First-principles data

Ag5Au12Al2 (space group Immm) by r2SCAN => nearest neighbours (Au–Al) 2.63 Å, nearest neighbours (Ag–Au) 2.76 Å, nearest neighbours (Au–Au) 2.86 Å
AlMoO4 (space group Cmmm, No. 65), at a temperature of 300 K by r2SCAN+U => lattice thermal conductivity 22 W/(m K), isotopically pure lattice thermal conductivity 22 W/(m K), lattice thermal conductivity in 100 nm grains 14 W/(m K), lattice thermal diffusivity 7.5 mm²/s, isochoric heat capacity 2.91 MJ/(m³ K), heat capacity weighted anharmonic linewidth percent of frequency 1.6